{"formula": "Al4FeLa", "sg": "No. 51", "xc": "r2SCAN", "shear modulus G [GPa]": 58.4, "tensile modulus [GPa]": 141, "Poisson's ratio": 0.21, "volumetric mass density [g/cm^3]": 4.53, "bulk modulus under hydrostatic loading [GPa]": 79.6, "Ranganathan–Ostoja-Starzewski anisotropy index": 0.37}
{"formula": "RuIr6Ga", "sg": "P4/mmm", "xc": "r2SCAN", "shear modulus G [GPa]": 178, "tensile modulus [GPa]": 452, "Poisson's ratio": 0.27, "volumetric mass density [g/cm^3]": 19.5, "bulk modulus under hydrostatic loading [GPa]": 332, "Ranganathan–Ostoja-Starzewski anisotropy index": 0.15}
{"formula": "Hf2IrPd", "sg": "C2/m", "xc": "r2SCAN", "shear modulus G [GPa]": 40.6, "tensile modulus [GPa]": 113, "Poisson's ratio": 0.39, "volumetric mass density [g/cm^3]": 14.9, "bulk modulus under hydrostatic loading [GPa]": 155, "Ranganathan–Ostoja-Starzewski anisotropy index": 3.0}
{"formula": "La3ScSe4", "sg": "No. 65", "xc": "r2SCAN+rVV10", "shear modulus G [GPa]": 33.2, "tensile modulus [GPa]": 87.2, "Poisson's ratio": 0.31, "volumetric mass density [g/cm^3]": 6.17, "bulk modulus under hydrostatic loading [GPa]": 77.8, "Ranganathan–Ostoja-Starzewski anisotropy index": 4.2}
{"formula": "Sr2V2O7", "sg": "P-1", "xc": "r2SCAN", "shear modulus G [GPa]": 36.9, "tensile modulus [GPa]": 95.2, "Poisson's ratio": 0.29, "volumetric mass density [g/cm^3]": 4.10, "bulk modulus under hydrostatic loading [GPa]": 73.7, "Ranganathan–Ostoja-Starzewski anisotropy index": 0.86}
{"formula": "Cu2TeBr", "sg": "P4mm", "xc": "r2SCAN", "shear modulus G [GPa]": 8, "tensile modulus [GPa]": 21}
{"formula": "Li2InAlTe4", "sg": "I-4", "xc": "r2SCAN", "shear modulus G [GPa]": 13, "tensile modulus [GPa]": 34}
{"formula": "AuSn2Zr6", "sg": "No. 189", "xc": "r2SCAN", "shear modulus G [GPa]": 54.8, "tensile modulus [GPa]": 142, "Poisson's ratio": 0.30, "volumetric mass density [g/cm^3]": 8.07, "bulk modulus under hydrostatic loading [GPa]": 116, "Ranganathan–Ostoja-Starzewski anisotropy index": 0.61}
{"formula": "Ca2InMg", "sg": "No. 225", "xc": "r2SCAN", "shear modulus G [GPa]": 21.9, "tensile modulus [GPa]": 53.7, "Poisson's ratio": 0.23, "volumetric mass density [g/cm^3]": 3.14, "bulk modulus under hydrostatic loading [GPa]": 33.0, "Ranganathan–Ostoja-Starzewski anisotropy index": 3.0}
{"formula": "Ba5Sb2Te", "sg": "No. 63", "xc": "r2SCAN+rVV10", "shear modulus G [GPa]": 15, "tensile modulus [GPa]": 39}
{"formula": "Al2S3 (dialuminum trisulfide)", "sg": "No. 167", "xc": "r2SCAN", "shear modulus G [GPa]": 60, "tensile modulus [GPa]": 151}
{"formula": "tetragonal trirutile CrO6Ta2", "xc": "r2SCAN", "shear modulus G [GPa]": 112, "tensile modulus [GPa]": 287}